Calculated properties

r2SCAN + SOC run on InAsTe3 in P21/m, electrons (remark: The undoped crystal's own electrons and holes change the coefficient by 10 μV/K or more up to 10¹⁹ per cm³ at 300 K, up to 10²⁰ at 600 K and up to 10²⁰ at 900 K, and the second set's often at heavier doping and lower temperature too. Those values, of which some even have their sign reversed, hang on the overlap, and on giving electrons and holes the same relaxation time. r2SCAN can close a real gap. HSE06 gives these bands a gap of 0.09 eV) finished: thermoelectric power at 600 K and a carrier density of 1e+18 cm⁻³ = -32 μV K⁻¹, thermoelectric power at 600 K and a carrier density of 1e+19 cm⁻³ = -42 μV K⁻¹, thermoelectric power at 600 K and a carrier density of 1e+20 cm⁻³ = -94 μV K⁻¹
r2SCAN meta-GGA run on δ-Al3Ni2 finished: ħω_p (intraband, unscreened) = 5.37 eV, minimum Drude plasma frequency over polarization directions = 4.49 eV, lowest plasmon energy ħω_pl = 17.48 eV, α_s (opaque sample) = 47 %, luminous transmittance of a 10 nm thick film = 33 %, width of the photon-energy range with hyperbolic dispersion = 0.00 eV